compound; space group; system; method; remark; result
Ca2PdPt2; Immm, orthorhombic; -; PBEsol + spin-orbit coupling; -; "Drude plasma energy 3.3 eV; root-mean-square Fermi velocity 0.50 ×10⁶ m/s; logarithmic average phonon frequency ω_log 12 meV; coupling-weighted RMS phonon energy 15 meV; product λ⟨ω²⟩ of electron-phonon coupling strength and mean-square phonon energy 42 meV²; phonon energy at which the cumulative electron-phonon coupling λ(ω) reaches half its total 11 meV"
Co7Si16Sb; Fm-3m, cubic; isolated Sb impurity; r2SCAN; -; "solution energy E_sol of the solute 1.48 eV; enthalpy of solution of the dopant at saturation 1.48 eV; impurity relaxation volume Ω_rel 10.0 Å^3; binding energy of the impurity-vacancy pair 0.57 eV"
RbBF4; Pnma; (100) surface, ending in Rb over F, from the bulk band edges; HSE06; -; E_vac − E_CBM -0.72 eV
SbPO4; P21/m, monoclinic; -; r²SCAN+rVV10; -; conduction-band effective mass 2.30 m_0
TlPuWO6; Imma, orthorhombic; -; r²SCAN+U; -; formation energy per atom -2.26 eV per atom
Ni6ZnAl; P-6m2, hexagonal; -; r2SCAN; -; "hyperbolic bandwidth 0.00 eV; ⟨ε_2^inter⟩ (800–2500 nm) 52"
La6Sb2AsSe3; C2/m, monoclinic; -; r²SCAN+rVV10; -; bulk resistivity times mean free path along the axis where the product is largest 29.1 ×10⁻¹⁶ Ω m²
NaInHfF6; P312, trigonal; +3% biaxial strain in the (10-10) plane; GLLB-SC; -; computed bandgap 7.80 eV
Hf2Os3Al; R-3m, rhombohedral; -; r2SCAN; -; cell volume per atom 16.5 Å³/atom
Ga4Si3O12; I-42d; (116) surface; r2SCAN; -; surface energy 1.32 J/m^2
Pt5Sn2; P4/mmm; -; r2SCAN; -; computed energy gap including spin-orbit interaction 0.00 eV
non-crystalline (SiO2)0.768(P2O5)0.081(MgO)0.151; -; -; r²SCAN+rVV10; a learned potential made the glass; "mean Z*_Mg 2.03 e; mean Z*_O -1.60 e; mean Z*_P 3.45 e; mean Z*_Si 3.22 e"
UO2(NO3)2·6H2O; Cmc21, orthorhombic; -; r²SCAN+rVV10; -; "U-site V_zz 103 ×10²¹ V/m²; asymmetry parameter of the electric field gradient at U 0.43"
Sc8Ta; I4/mmm, tetragonal; -; r2SCAN; -; computed energy gap including spin-orbit interaction 0.00 eV
Ni2Pt4Cu5; P2/m; -; r2SCAN; -; Fermi-level density of states 0.63 per eV per atom
YScPd2Al4; Amm2, orthorhombic; -; r2SCAN; -; cell volume per atom 18.1 Å³/atom
non-crystalline (SiO2)0.8(SrO)0.2; -; -; HSE06; a learned potential made the glass; computed electronic gap counting tail states 5.602 eV
Er2Pd5Au5; C2/m, monoclinic; -; RPBE; -; H adsorption energy (RPBE) -0.30 eV
Ca2YNpO6; R3; -; r2SCAN; -; spontaneous magnetization 0.16 T
C5H11Cl3GaN; P-1, triclinic; -; r²SCAN + spin-orbit coupling; -; "spin-orbit-induced spin splitting in the valence band 0.00 meV; valence-band spin-splitting coefficient α 0.00 eV Å; spin splitting Δ_CB 0.00 meV; spin-splitting coefficient α for conduction electrons 0.00 eV Å"
Y2ZnPtO6; P21/c, monoclinic; -; r2SCAN; -; "effective mass of holes at 23° to the bc-plane normal 1.5 m_0; hole effective mass along b 1.8 m_0; m*_h (3° off [10−1]) 3.1 m_0"
Sc5N4; R-3m; -; r2SCAN; -; "unscreened plasma energy of the conduction electrons 2.42 eV; lowest of the three principal unscreened plasma energies 1.29 eV; energy of the lowest plasmon mode 12.80 eV; −Re(ε)/Im(ε) at a wavelength of 633 nm 0.21; solar absorptance at zero transmittance 60 %; visible light transmittance of a 10 nm film 75 %"
AgCoScF6; P-31c, trigonal; -; r²SCAN+U; -; "occupation n_4d per Ag atom 10; barycentre of the filled part of the Ag 4d band referenced to the valence band edge E_v -0.64 eV; occupation n_3d per Co atom 7.1; barycentre of the filled part of the Co 3d band referenced to the valence band edge E_v -2.70 eV; occupation n_3d per Sc atom 1.0; barycentre of the filled part of the Sc 3d band referenced to the valence band edge E_v -5.00 eV"
AgRuF5; C2/c, monoclinic; -; r2SCAN; -; "Ag-site V_zz 1.50 ×10²¹ V/m²; asymmetry parameter of the electric field gradient at Ag 0.29; Ru-site V_zz -14.5 ×10²¹ V/m²; asymmetry parameter of the electric field gradient at Ru 0.61; Ru quadrupolar coupling magnitude 161 MHz; maximum ruthenium nuclear quadrupole resonance (NQR) frequency 45.5 MHz"
alpha-quartz SiO2; P3221; Ga on Si's site next to interstitial Na; r2SCAN; -; (+/0) CTL above the VBM -0.08 eV
BaCu2GeS4; I-42m, tetragonal; -; r2SCAN; -; "S-site V_zz 12.6 ×10²¹ V/m²; asymmetry parameter of the electric field gradient at S 0.90; S quadrupolar coupling magnitude 21.2 MHz; maximum sulfur nuclear quadrupole resonance (NQR) frequency 11.9 MHz"
TaVSe3; C2/m; -; r²SCAN+rVV10; -; Fermi-level density of states 0.17 per eV per atom
chalcopyrite CuAlTe2; -; Te-site vacancy, in the growth that favours it most; r²SCAN+rVV10 with HSE06 band edges; further charges may be stable; "defect formation energy at the valence band maximum (q = +2) 2.51 eV; defect formation energy at the valence band maximum (q = +1) 3.15 eV; defect formation energy at the valence band maximum (q = 0) 2.67 eV; defect formation energy at the valence band maximum (q = -1) 3.73 eV; defect formation energy at the valence band maximum (q = -2) 5.02 eV; defect formation energy at the valence band maximum (q = -3) 7.45 eV"
TlW2MoO8; P-3m1, trigonal; -; r²SCAN+U shifted to the HSE06 gap; -; "ordinary refractive index at 589 nm 2.16; refractive index for 589 nm light polarised parallel to the c-axis 2.13"
Ag2PbP2O7; P-1; -; r2SCAN; -; "Pb-site V_zz -13.8 ×10²¹ V/m²; asymmetry parameter of the electric field gradient at Pb 0.47"
CuAu2NbTe4; P-42m; temperature: 300; Boltzmann equation in r²SCAN; -; "average κ_L at 300 K (BTE, r2SCAN) 2.66 W m⁻¹ K⁻¹; r2SCAN BTE phonon thermal conductivity κ_ph in the direction of poorest heat conduction at 300 K 2.59 W m⁻¹ K⁻¹; ratio of largest to smallest principal lattice thermal conductivity at 300 K from the phonon Boltzmann equation at the r²SCAN level 1.04; mean fractional phonon linewidth at T = 300 K from r²SCAN Boltzmann transport calculations 2.56 %; off-diagonal fraction κ_OD/κ_L at 300 K (BTE, r2SCAN) 1.19 %"
LaSn2Bi; P4/mmm, tetragonal; Mössbauer signal from 119Sn nuclei; r²SCAN+rVV10; -; "δ(Sn) relative to CaSnO3 or SnO2 2.55 mm/s; QS(Sn) -1.40 mm/s; Sn-site V_zz 16.8 ×10²¹ V/m²; asymmetry parameter of the electric field gradient at Sn 0.00"